Computed values

triclinic Mg1 O3 Si1 [P-1] was studied in r2SCAN, where its unit cell volume equals 312.0 Å³ and its number of formula units Z equals 6. Within r2SCAN, tetragonal Cd1 Cs1 Nb1 S4 [I-4] is found to have a unit cell volume (Z = 2) of 444.5 Å³ and a volume per atom of 31.75 Å³. orthorhombic Gd2 O7 Ta1 Y1 [Cmcm] was studied in r2SCAN, where its unit cell volume equals 595.3 Å³ and its number of atoms in the cell equals 44. Within r2SCAN, orthorhombic As3 Ga1 In3 N1 [Pmm2] is found to have a unit cell volume of 186.1 Å³ and a number of formula units Z of 1.